Simulation summary

crystal  symmetry  functional  BSE absorption cross-section at the first S K-edge peak [Mb]
Sr(SH)I  Pnma  the Bethe-Salpeter equation for an X-ray absorption spectrum (on r²SCAN's bands)  0.21